At the DFT-r2SCAN level, Pd4B in I41/amd shows an average Bader volume per Pd atom of 15.7 Å³ and an average Bader volume per B atom of 6.0 Å³.
At the r2SCAN+U level, NaFe(TeO3)2 in Pbca shows an average Bader volume per Na atom of 9.0 Å³, an average Bader volume per Fe atom of 7.6 Å³, an average Bader volume per Te atom of 17.3 Å³ and an average Bader volume per O atom of 14.6 Å³.
According to r2SCAN+rVV10, Rb3CeSc3Se8 in R-3m has an average Bader volume per Rb atom of 28.3 Å³, an average Bader volume per Ce atom of 19.2 Å³, an average Bader volume per Sc atom of 10.9 Å³ and an average Bader volume per Se atom of 36.7 Å³.
At the DFT-r2SCAN level, BaSi2P2 in P42mc shows an average Bader volume per Ba atom of 26.3 Å³, an average Bader volume per Si atom of 15.5 Å³ and an average Bader volume per P atom of 30.1 Å³.